Computed values

[DFT (r2SCAN)] intermetallic La₂RhPt₄Sn₃ (P-4m2, #115): interband ε2 (3 eV) = 11, interband ε2 (5 eV) = 8.4
[DFT (r2SCAN)] intermetallic Ta₃W (Cmcm, #63): interband ε2 (3 eV) = 17, interband ε2 (5 eV) = 16